## La2AlN3 in Pnma
r²SCAN results
ΔE_f: -1.51 eV per atom

## Pd₅MnSb in P4/mmm
r²SCAN results
Mn 3d PDOS per atom integrated over occupied states: 5.4
manganese 3d band centre (filled states only, Fermi level at zero): -2.91 eV
Pd 4d PDOS per atom integrated over occupied states: 9.4
palladium 4d band centre (filled states only, Fermi level at zero): -2.81 eV
Sb 5s PDOS per atom integrated over occupied states: 1.5
antimony 5s band centre (filled states only, Fermi level at zero): -10.20 eV

## GaN in P63mc, B migration by the interstitial mechanism, wurtzite, charge +1
r²SCAN results
migration barrier within the (0 0 1) plane: 1.42 eV
three-dimensional diffusion barrier (upper limit): 1.83 eV

## Sc2VIr5B2 in P4/mbm
r²SCAN results
magnitude of e²qQ/h at the V site: 1.11 MHz
highest NQR transition frequency for V: 0.237 MHz
electric field gradient asymmetry η at the boron nucleus: 0.65

## Cu2Cr3TaS8 in Pmma
r²SCAN results
DOS(E_F): 0.23 per eV per atom

## D022 Ga₃Ta(112) surface, Ga3Ta termination above Ga3Ta
r²SCAN results
surface energy σ: 1.24 J m⁻²

## ZnMgGeSiP₄ in I4̄
r²SCAN results
ε_∞ (isotropic average): 9.028
long-wavelength index of refraction (isotropic average): 3.005

## AlGaNi₁₄ in P4/mmm
r²SCAN results
DOS(E_F): 1.08 per eV per atom